Computed values

Crystal, Symmetry, Theory, Compression modulus [GPa]
rhombohedral NiPt3Al4, "R3, No. 146", r²SCAN, 194
Au6CdIn, Amm2, r²SCAN, 131
L12 zirconium trialuminide, "Pm-3m, No. 221", r²SCAN, 111
orthorhombic AlCrSe3, "Cmc21, No. 36", r2SCAN+rVV10, 40